Calculations on monoclinic K₂VOF₅ (space group C2/c) with PBE+U yield a magnetic moment of 0.00 μB/formula unit.
With PBE, we obtain for Na2La2Fe2Cl3 (space group P-3m1) a magnetic moment of 2.0 μB/formula unit.
Calculations on trigonal Ta₅VC₃ (space group P31m) with r2SCAN yield a magnetic moment of 0.00 μB per formula unit.
Calculations on cubic FeRhPdGa (space group F4̄3m) with r2SCAN (remark: another spin order may be lower) yield a total magnetic moment of 3.62 μB per formula unit.
With PBEsol, we obtain for monoclinic NiMn (space group P2/m) (remark: doubtful; another spin order may be lower) a magnetic moment per formula unit of 1.06 μB.
With r2SCAN, we obtain for trigonal SnMo₂O₈ (space group P3̄m1) a net magnetic moment of 0.00 μB/formula unit.
With PBE, we obtain for tetragonal Sr₂RuSnO₆ (space group P4/mmm) (remark: not the ground state) a magnetic moment of 1.90 μB per formula unit.
Calculations on La2CoF8 (space group C2/m) with r2SCAN+U yield a total spin moment of 3.00 μB/formula unit.
Calculations on orthorhombic YTeI (space group Pmmn) with r2SCAN+rVV10 yield a total spin moment of 0.00 μB/formula unit.
Calculations on tetragonal CaMn₂P₂ (space group I4/mmm) with PBEsol (remark: other calculations of this phase find no net moment) yield a total spin moment of 2.06 μB/formula unit.
With r2SCAN+rVV10, we obtain for monoclinic Mg₃ZnIn₈S₁₆ (space group Pm) a total magnetic moment of 0.00 μB per formula unit.
Calculations on monoclinic Rh₆CoPt₂ (space group C2/m) with r2SCAN (remark: other calculations of this phase find no net moment) yield a total spin moment per formula unit of 4.60 μB.
Calculations on cubic FeCo₇ (space group Fm3̄m) with r2SCAN yield a total magnetization of 15.49 μB per formula unit.
Calculations on Mg3(BO3)F3 (space group P63/m) with r2SCAN+rVV10 yield a magnetic moment of 0.00 μB/formula unit.
With r2SCAN, we obtain for tetragonal Y₃InN₃ (space group P4/mmm) a magnetic moment of 0.00 μB/formula unit.
Calculations on tetragonal Mn₆GaSn (space group P4/mmm) with HSE06 (remark: not the ground state) yield a net magnetic moment of 26.25 μB per formula unit.